Computed values

Within PBEsol, SnSi4Ge3C2 (No. 44) is found to have a volume of the conventional unit cell of 342.7 Å³ and a number of atoms in the cell of 20.
BeZn2Se2Br2 (No. 113) was studied in HSE06, where its unit-cell volume (14 atoms) equals 459.6 Å³ and its volume per atom equals 32.83 Å³.
Within r2SCAN, CaSr3O4 (No. 221) is found to have a cell volume (8 atoms) of 131.3 Å³ and a volume per atom of 16.41 Å³.
Within MACE-MPA-0 (a learned potential that was trained on PBE), at its own relaxed structure and not DFT's, orthorhombic BaBr2 (Pnma) is found to have a unit cell volume (12 atoms) of 427.6 Å³ and a volume per atom of 35.63 Å³.
FeSi-type manganese silicide was studied in LDA (remark: doubtful), where its cell volume (8 atoms) equals 87.20 Å³.
Within r2SCAN, ScTi2N2 (C2/m) is found to have a cell volume of 241.8 Å³ and a number of formula units Z of 4.
CuLiNi4 (No. 10) was studied in PBEsol, where its unit cell volume (6 atoms) equals 63.58 Å³.
Within r2SCAN, Ti2Gd2O5Te2 (No. 139) is found to have a unit cell volume (22 atoms) of 408.3 Å³.